Calculations on an atomically thin sheet of BiAsN$_2$F$_2$ (C2/c, #15) (1 ML) with MACE-MPA-0+D3(BJ) (machine-learned potential) yield a cleavage energy of 0.4 J/m². Calculations on a sheet of ScSbSTe2 (R3m) (3 layers) with DFT (PBEsol) (remark: doubtful: it includes the strain energy of another functional's geometry) yield a cleavage energy of 0.6 J/m².